Simulation summary

[SCAN] Cu₃O₄ (space group Fm-3m): unit cell volume (Z = 8) = 695.0 Å³
[r²SCAN+rVV10] Al2C (space group P-3m1): unit cell volume = 85.58 Å³, number of formula units Z = 2, volume per atom = 14.26 Å³
[GFN1-xTB (tight binding)] ordered Al₀.₅Ga₁.₅O₃ (space group R3): unit cell volume (hexagonal axes) = 309.9 Å³, number of atoms in the cell = 30
[GGA-PBEsol] MnCu4ZnGaSn (space group P4/mmm): unit cell volume = 108.6 Å³, number of atoms in the cell = 8
[MACE-MPA-0 (machine-learned potential)] FeCoPt (space group C2/m): unit cell volume (12 atoms) = 158.9 Å³, volume per atom = 13.24 Å³
[AM05] C15 ScAl2 (space group Fd-3m): unit cell volume (24 atoms) = 427.0 Å³
[r²SCAN] Hf6FeZn5 (space group Immm): unit cell volume (Z = 2) = 417.8 Å³, volume per atom = 17.41 Å³
[EAM (force field)] NiAl₂ (space group P-3m1) (remark: doubtful: it relaxed to a cell whose proportions differ from the given one's by over 8%): unit cell volume = 44.54 Å³, number of formula units Z = 1
[GGA-PBEsol] Ti₃TaO₇ (space group C222₁): unit cell volume (44 atoms) = 457.0 Å³
[DFT-LDA] Nb₂GeC MAX phase: unit cell volume = 109.8 Å³, number of atoms in the cell = 8
[PET-OMAD-S (machine-learned potential)] SrP (space group C2/m): unit cell volume (16 atoms) = 475.0 Å³
[SevenNet-0 (machine-learned potential)] HfTa₃ (space group P4/mmm): unit cell volume (4 atoms) = 76.34 Å³
[r²SCAN+rVV10] Ba2In (space group Pnma): unit cell volume (Z = 4) = 516.6 Å³
[r²SCAN] Hf₄Ti₄BiAsSb₂ (space group Amm2): unit cell volume (Z = 2) = 473.6 Å³
[GGA-PBE] Y₅Ga₃ (space group P6₃/mcm): unit cell volume = 422.9 Å³, number of atoms in the cell = 16
[r²SCAN] V₂SiB₂ (space group Cmmm): unit cell volume = 95.70 Å³, number of atoms in the cell = 10, volume per atom = 9.570 Å³
[PET-OMat-S+D3(BJ) (machine-learned potential)] Si₅C₃ (space group I-42m): unit cell volume = 196.7 Å³, number of atoms in the cell = 16, volume per atom = 12.29 Å³
[DFT-LDA] Mg₂Ge₃ (space group C2/m): unit cell volume (Z = 2) = 187.4 Å³, volume per atom = 18.74 Å³
[GGA-PBEsol] RbGaH (space group C2/m): unit cell volume = 279.9 Å³, number of atoms in the cell = 12
[MS-B86bl] Ba₃S₂Se (space group P-3m1): unit cell volume (6 atoms) = 210.1 Å³
[r²SCAN] Y₂RuSi (space group P2₁/m): unit cell volume (8 atoms) = 175.7 Å³
[MACE-MPA-0 (machine-learned potential)] ordered Si₀.₈₇₅Ge₀.₁₂₅ (space group P-43m): unit cell volume (8 atoms) = 166.0 Å³
[r²SCAN+rVV10] CsTmCdTe₃ (space group Cmcm): unit cell volume = 870.7 Å³, number of formula units Z = 4
[r²SCAN] RhIrSi (space group Pnma): unit cell volume = 160.4 Å³, number of formula units Z = 4
[GFN1-xTB (tight binding)] ZrS₂ (space group P4₂/nmc): unit cell volume (Z = 2) = 125.7 Å³
[r²SCAN+rVV10] K₂AgSnCl₈ (space group P-1): unit cell volume = 341.3 Å³, number of formula units Z = 1
[r²SCAN] Dy5Pd2Pb (space group I4/mcm): unit cell volume (Z = 4) = 824.0 Å³, volume per atom = 25.75 Å³
[r²SCAN+U] KFeSiO₄ (space group Cc): unit cell volume = 426.7 Å³, number of atoms in the cell = 28, volume per atom = 15.24 Å³
[GGA-PBEsol] Pd₃AuCu₄Sn₄ (space group I4mm): unit cell volume = 402.6 Å³, number of atoms in the cell = 24
[r²SCAN] Sc5Sb2As (space group Pnma): unit cell volume = 705.3 Å³, number of atoms in the cell = 32, volume per atom = 22.04 Å³
[MACE-MPA-0+D3(BJ) (machine-learned potential)] In₃GaTe₃S (space group Cm): unit cell volume (16 atoms) = 509.2 Å³, volume per atom = 31.82 Å³
[r²SCAN] zinc-blende AlAs: unit cell volume = 182.9 Å³, number of formula units Z = 4